Calculated properties

compound, space group, system, method, remark, result
double perovskite Ba2MgWO6, Fm-3m, "Mg on Ba's site, in the growth that favours it most", r2SCAN with HSE06 band edges, -, E_form at the VBM (q = +2) 1.19 eV; E_form at the VBM (q = +1) 1.30 eV; E_form at the VBM (q = 0) 1.96 eV; E_form at the VBM (q = -1) 6.49 eV
SrCuInS3, "P2_1/m, monoclinic", "V_Cu, in the growth that favours it most", r2SCAN with HSE06 band edges, further charges may be stable, E_form at the VBM (q = -1) 0.61 eV